DFT results

BaTa2O6 (space group Pbam, #55) | PBEsol | mean linear thermal expansion coefficient at 300 K (full QHA, PBEsol) 7.6 10⁻⁶/K | degree of compensation of positive thermal expansion by NTE modes at T = 300 K, calculated with PBEsol 3 % | isochoric thermal pressure coefficient γ_V (PBEsol, 300 to 1000 K) 2.92 MPa/K
Al2PSb (space group P-4m2, #115) | PBEsol | calculated E_g (direct) 0.521 eV
TiWCo6 (space group P-6m2, #187) | PBEsol | density of states within about 0.2 eV of the Fermi energy 0.926 states/eV per atom | shear modulus (VRH average) 144.6 GPa | isotropic Young's modulus in the Voigt–Reuss–Hill (VRH) scheme 369.7 GPa | C11 479.5 GPa | C12 193.4 GPa | C13 153.1 GPa
rock-salt PbSe (space group Fm-3m, #225) | r²SCAN+rVV10 | ΔE vs. competing phases -357 meV per atom
RbAuTe (space group Pnma, #62) | r²SCAN+rVV10 | formation enthalpy -0.7 eV atom⁻¹
CaSn2Sb2 (space group P-3m1, #164) | r²SCAN | density of states within about 0.2 eV of the Fermi energy 0.544 states/eV per atom | direction-averaged Drude plasma frequency 3.294 eV | basal-plane Drude plasma energy ħω_p 3.754 eV | intraband plasma frequency ω_p (E ∥ c) 2.088 eV | directionally averaged resistivity–mean free path product 23.21 10⁻¹⁶ Ω m² | bulk resistivity × MFP, basal plane 18.13 10⁻¹⁶ Ω m²
CaGaSiH (space group P3m1, #156), (0001) biaxial strain, ε = +1.5% | PBEsol | C44 39.48 GPa | elastic strain energy 3.962 meV per atom | Poisson's ratio (Voigt–Reuss–Hill average) 0.185 | longitudinal sound velocity v_l (polycrystalline) 5.660 km s⁻¹ | v_t (polycrystal) 3.519 km s⁻¹ | Debye temperature from elastic wave velocities 451.4 K
Ti2NH (space group P3m1, #156) | phonons alone in r²SCAN, at 300 K | mean free path of conduction electrons at 300 K with the r2SCAN meta-GGA 13.5 nm
BiF3 (space group Pnma, #62) | r²SCAN | calculated density 7.93 g/cm3 | cohesive energy E_c 3.84 eV atom⁻¹; vs measured: BiF3 (cubic, Fm-3m): density = 8.3 g/cm³ (298 K); BiF3 (phase not stated): cohesive energy = 3.47 eV per atom (heats of formation)
KBaCo4P4 (space group Cmmm, #65) | PBEsol+DMFT at 600 K with a fixed double counting | proportion of states on the magnetic ions at the poorer edge of the DMFT band gap, defined as 0 if the gap is absent or set by a broad band 0.0 %
AcRu2C2 (space group Fddd, #70) | r²SCAN | calculated density 10.23 g/cm3 | ΔE vs. competing phases 69 meV per atom | cohesive energy E_c 6.35 eV atom⁻¹ | electronic DOS g(E_F) 0.43 per eV per atom
K3Mn(CO3)As (space group P2_1, #4) | r²SCAN | calculated density 2.95 g/cm3 | ΔE vs. competing phases 50 meV per atom | cohesive energy E_c 4.21 eV atom⁻¹
LiNbAs (space group Pnma) | r²SCAN | calculated density 6.38 g/cm3 | cohesive energy E_c 4.24 eV atom⁻¹ | electronic DOS g(E_F) 0.285 per eV per atom
AuSn3 (space group Pm-3m, #221), lattice parameters set to AuCu3 values | PBE | density of states within about 0.2 eV of the Fermi energy 0.304 states/eV per atom | ⟨v_F⟩ 12.44 10⁵ m/s
Hf4Os5Sn (space group R-3m, #166) | r²SCAN | shear modulus 133 GPa | elastic modulus (E) 337 GPa
CdZnS2 (space group P-4m2, #115) | MS2 | calculated band gap 1.8 eV